Compound; Symmetry; Functional; Result
BaCaCdBr₆; P3̄1c; r²SCAN+rVV10; "principal component of the electric field gradient at the barium site -0.20 ×10²¹ V/m²; barium electric field gradient (EFG) asymmetry parameter 0.00; magnitude of the Ba quadrupole coupling constant 1.17 MHz; highest-frequency Ba NQR line 0.583 MHz; principal component of the electric field gradient at the calcium site 0.188 ×10²¹ V/m²; calcium electric field gradient (EFG) asymmetry parameter 0.00"
Cu₃MnSe₂S₂; C2; r2SCAN; "principal component of the electric field gradient at the sulfur site 0.26 ×10²¹ V/m²; sulfur electric field gradient (EFG) asymmetry parameter 0.63; magnitude of the S quadrupole coupling constant 0.433 MHz; highest-frequency S NQR line 0.231 MHz"
La₂Rh₂Zn; P4/mbm; r2SCAN; "principal component of the electric field gradient at the lanthanum site -11.8 ×10²¹ V/m²; lanthanum electric field gradient (EFG) asymmetry parameter 0.84; magnitude of the La quadrupole coupling constant 58.6 MHz; highest-frequency La NQR line 11.6 MHz; principal component of the electric field gradient at the rhodium site 9.81 ×10²¹ V/m²; rhodium electric field gradient (EFG) asymmetry parameter 0.22"
Co₂P₂O₇; C2/c; r²SCAN+U; "principal component of the electric field gradient at the cobalt site -8.48 ×10²¹ V/m²; cobalt electric field gradient (EFG) asymmetry parameter 0.72; magnitude of the Co quadrupole coupling constant 86.2 MHz; highest-frequency Co NQR line 17.5 MHz; principal component of the electric field gradient at the phosphorus site 5.68 ×10²¹ V/m²; phosphorus electric field gradient (EFG) asymmetry parameter 0.27"